Within rVV10, ZnFeSe2 (P-4m2) (remark: not the ground state) is found to have an elastic constant C12 of 11.80 GPa, an elastic constant C13 of 16.04 GPa, an elastic constant C33 of 28.30 GPa, an elastic constant C44 of 12.70 GPa, a highest spin moment of any atom of 3.263 μB and a Poisson's ratio ν_H in the Hill approximation of 0.273.